First-principles data

We ran HSE06+D3(BJ) on Bi5SbTe9 in #156 and found that its calculated largest E_g near the Fermi energy is 0.756 eV and its calculated E_gap (HOMO-LUMO) is 0.756 eV. When a neutral antimony-on-aluminum antisite defect (Sb_Al) (site 4 of 4) in Al3P2Sb in #115 (48-atom cell) is calculated with SCAN+rVV10, the calculated largest E_g near the Fermi energy is 0.224 eV and the calculated E_gap (HOMO-LUMO) is 0.000 eV.